Within r2SCAN+rVV10, CuGaTeS (Cc) is found to have a formation energy of -0.48 eV per atom.
Cs2ZnFe(CN)6 (Fm-3m) was studied in r²SCAN, where its formation energy equals -0.22 eV per atom.
Re3S5Se (P3m1) was studied in r2SCAN+D3(BJ) (remark: doubtful), where its formation energy equals -0.35 eV per atom.
CaCo2SiB (I4mm) was studied in r²SCAN, where its formation energy equals -0.36 eV per atom.